DFT results

| compound | symmetry | system | method | ΔE (LDA) relative to the lower-lying structure reported for this attempt [meV atom⁻¹] |
|---|---|---|---|---|
| β-B2O3 | Cmc21 | compare: structure | LDA against the same structure | -63 |